tetragonal ZnMgTi2Lu4N2 in I4/mmm by MACE-MPA-0 (machine-learned potential) → cell volume V 367.7 Å³, number of formula units Z 2
tetragonal Pb2Co2Sr in I4/mmm by DFT-HSE06 → cell volume V (Z = 2) 222.3 Å³
beta-Na2S2 by r²SCANh → cell volume V (8 atoms) 175.5 Å³, volume per atom 21.94 Å³
rhombohedral FeY2KO6 in R-3 by DFT-PBEsol → cell volume V (hexagonal axes, Z = 3) 412.9 Å³, volume per atom 13.76 Å³